Ti2Nb2CN (#156)
functional: r2SCAN
unit cell volume: 80.02 Å³
number of atoms in the cell: 6
volume per atom: 13.34 Å³

Y2CoPt3Si4 (#115)
functional: SevenNet-l3i5 (machine-learned potential)
unit cell volume: 167.6 Å³
number of formula units Z: 1